DFT results

* orthorhombic O5V2 in No. 59: r2SCAN+rVV10 and r2SCAN strongest infrared line 500 cm-1, strongest infrared line's intensity 4128 km/mol, total infrared intensity 12110 km/mol, highest polar longitudinal frequency 1104 cm-1
* AgPS2 in No. 99: PBEsol+D3(BJ) formation energy -0.21 eV per atom
* amorphous Al2O3–Ta2O5–HfO2 (57.9 mol% Al2O3, 17.5 mol% Ta2O5, 24.6 mol% HfO2): r2SCAN with HSE06's shift (remark: a learned potential made the glass) calculated Tauc gap 5.067 eV, refractive index at 633 nm 1.876
* Hf3N4 in No. 166: r2SCAN (remark: doubtful) formation energy -1.80 eV per atom
* Al6Rh5Ru in No. 71: r2SCAN electrons per atom (filled shells, Ru 4d) 7.7, band centre from the Fermi level (filled shells, Ru 4d) -2.64 eV, electrons per atom (filled shells, Rh 4d) 8.5, band centre from the Fermi level (filled shells, Rh 4d) -3.32 eV, electrons per atom (filled shells, Al 3p) 2.0, band centre from the Fermi level (filled shells, Al 3p) -4.54 eV
* cubic B7ClCr3O13 boracite: r2SCAN+U shifted to the HSE06 gap onset of direct absorption at 10 per μm 6.41 eV, direct absorption at 589 nm 0.00 per μm, efficiency of an ideal solar cell 0.5 μm thick by direct absorption 0.0 %
* Na3Mg2NpS6 in C2/m: r2SCAN bulk modulus 50 GPa
* AsBeO4Rb in No. 33: r2SCAN energy above hull 0.0 meV/atom, cohesive energy 4.78 eV/atom, density 3.84 g/cm³
* FeO8P2Sr in No. 2: r2SCAN+U largest spin moment within a sphere 3.90 μB
* AgAs2CdLa in No. 156: r2SCAN mean electron effective mass 0.25 electron masses
* Y3Zn9Al2 in Immm, (011) surface, ending in Zn over Zn and YZnAl: r2SCAN work function 4.16 eV
* AuGaHg2Te4 in No. 121, (0 0 1) surface plane: r2SCAN+rVV10 surface energy 0.26 J/m²
* Na2PuS4Sr in No. 10: HSE06 calculated band gap 1.55 eV
* AsP3SiSnZn2 in No. 1: MACE-MPA-0 (machine-learned potential) formation energy -0.24 eV per atom
* FIPb in No. 129: r2SCAN+rVV10 elastic constant (C11) 66.9 GPa, elastic constant (C12) 25.5 GPa, elastic constant (C13) 20.9 GPa, elastic constant (C33) 22.2 GPa, elastic constant (C44) 14.3 GPa, elastic constant (C66) 24.3 GPa
* B3H2Na3O7 in No. 62: r2SCAN vibrational free energy (50 K) 128 meV/atom, vibrational free energy (100 K) 127 meV/atom, vibrational free energy (200 K) 121 meV/atom, vibrational free energy (298 K) 108 meV/atom, vibrational free energy (600 K) 43 meV/atom, vibrational free energy (1000 K) -90 meV/atom